First-principles data

Task: estimate the HSE06+SOC result for p-type carriers in Ag2HgGeTe4 (I-4, #82).
Answer: maximum S²σ/τ at 300 K 5.1 ×10¹⁰ W/(m K² s), maximum S²σ/τ at 600 K 15 ×10¹⁰ W/(m K² s) and maximum S²σ/τ at 900 K 29 ×10¹⁰ W/(m K² s)

Task: estimate the DFT-PBEsol result for indium monoselenide (I4/mmm, #139) (biaxially strained by -2% in the (110) plane).
Answer: electronic DOS in a window of about ±0.2 eV centered on the Fermi energy 0.144 states/eV per atom, strain energy E_s 9.621 meV per atom and mean in-plane stress σ_∥ (positive = tensile) -3.344 GPa

Task: estimate the r2SCAN+U result for Fe10V9O30 (P1).
Answer: density 4.95 g/cm^3 and energy relative to competing phases 41 meV per atom

Q: What does DFT-r2SCAN give for Zr2Pd9Ga (P4/mmm, #123)?
A: The magnitude of C_Q(Ga) is 0.358 MHz and the position of the highest-frequency peak in the gallium NQR spectrum is 0.179 MHz.

Q: What does DFT-HSE06 give for MnPd4Cu4 (I4/mmm)?
A: The electronic DOS in a window of about ±0.2 eV centered on the Fermi energy is 0.248 states/eV per atom, the electron spin polarization in an energy window around E_F is -7.71 % and the largest atomic spin magnetic moment is 4.268 Bohr magnetons.

Q: What does r2SCAN+rVV10 with HSE06 band edges give for the P-43m Cu3TaSe4(110)/P63/mmc WS2(0001) interface?
A: The valence-band offset (Cu3TaSe4 minus WS2) is 0.54 eV and the conduction-band offset (Cu3TaSe4 minus WS2) is 1.43 eV.

Task: estimate the DFT-r2SCAN result for Ho3Cu3Sb4 (I-43d).
Answer: EFG V_zz (Cu) 0.45 ×10²¹ V/m², η of the EFG at Cu 0.00, magnitude of C_Q(Cu) 2.42 MHz, position of the highest-frequency peak in the copper NQR spectrum 1.21 MHz, EFG V_zz (Sb) -16.6 ×10²¹ V/m² and η of the EFG at Sb 0.00

Q: What does r2SCAN+rVV10 shifted to the HSE06 gap give for Ga2S3 (Cm)?
A: The n_∞ is 2.26, the high-frequency dielectric constant is 5.11, the n(589 nm) is 2.36, the long-wavelength birefringence is 0.067, the optical birefringence at 589 nm is 0.067 and the threshold energy for direct absorption of 1 per micrometer is 2.91 eV.
As measured, Ga2S3 (β, monoclinic, Cc) has a size of the birefringence of 0.0239 (single crystal). As measured, Ga2S3 (γ, F-43m) has an electronic permittivity of 5.8 (298 K, infrared reflectivity).

Task: estimate the r2SCAN+rVV10 result for BaAgTaSe4 (P21/m, #11).
Answer: E_above_hull 59 meV per atom, energy of cohesion 4.61 eV/atom, density 6.13 g/cm^3 and DFT+SOC formation energy -1.102 eV/atom

Task: estimate the r2SCAN+rVV10 result for RuC4O4F6 (P-1).
Answer: spin splitting between the valence band edges 0.44 eV and onset of opposite-spin states above the bottom of the conduction band 0.96 eV

Task: estimate the DFT-r2SCAN result for MgTiIrCu (F-43m, #216).
Answer: volume-specific absorption cross-section σ_abs/V of a small sphere in H₂O (400–700 nm) 14 μm²/μm³ and volume-specific absorption cross-section σ_abs/V of a small sphere in H₂O (700–1350 nm) 6.3 μm²/μm³

Q: What does DFT-HSE06 give for a complex of a substitutional O dopant and a substitutional Mg dopant in carbon (Fd-3m, #227)?
A: The double acceptor level (1-/2-) above E_v is 3.94 eV and the double acceptor level (1-/2-) below E_c is 1.36 eV.

Task: estimate the AM05 result for MnGaGe (P4/nmm, #129) (ferromagnetic configuration) (remark: doubtful: the result may owe much to the strain of another method's geometry).
Answer: largest atomic spin magnetic moment 2.365 Bohr magnetons
As measured, MnGaGe (Cu2Sb type, P4/nmm) has an ordered moment of 1.66 μB (for Mn, M(I) site).

Q: What does r2SCAN+rVV10 shifted to the HSE06 gap give for CsCeSiS4 (Pnma, #62)?
A: The n_∞ is 1.99, the high-frequency dielectric constant is 3.97, the n(589 nm) is 2.03, the long-wavelength birefringence is 0.047, the optical birefringence at 589 nm is 0.055 and the V_d is 33.

Q: What does B1WC give for ordered Sn0.0625Ge0.125Si0.8125 (P-42m, #111)?
A: The theoretical VBM–CBM gap is 1.0 eV.

Task: estimate the DFT-r2SCAN result for HfTa2Sn (P21/m, #11).
Answer: mean Bader effective charge Q_B of Hf 1.26 e, mean Bader effective charge Q_B of Ta 0.15 e and mean Bader effective charge Q_B of Sn -1.56 e